Formula & Space group & Theory & Result \\
\hline
SnTeO$_4$F$_2$ & #113 & HSEsol & theoretical least direct gap 3.61 eV; theoretical band gap with spin-orbit coupling 3.62 eV; density 5.45 g/cm³; energy above competing phases 30 meV/atom \\
titanium pyrophosphate & #15 & r2SCAN & nearest neighbours (P–O) 1.51 Å; nearest neighbours (Ti–O) 1.94 Å \\